Compound & Symmetry & Method & Color coordinate L* & CIELAB a* & Yellowness (b*) & Metric chroma C*ab \\
\hline
tetragonal CaTa2Ru3 & P4/mmm, #123 & DFT (r2SCAN) & 77 & -2 & 1 & 2 \\